- Cu2O(SO4) (C2/c): r2SCAN+U energy of the lowest non-ferromagnetic order relative to the ferromagnetic state -12 meV per magnetic atom